Formula; Space group; Method; Remark; Enthalpy of mixing ΔH_mix from the I4/mmm end members VPd₃ and VCu₃ [meV atom⁻¹]
orthorhombic V₂Cu₃Pd₃; C222; WC; "not the ground state; doubtful: it includes the strain energy of another functional's geometry"; -37.35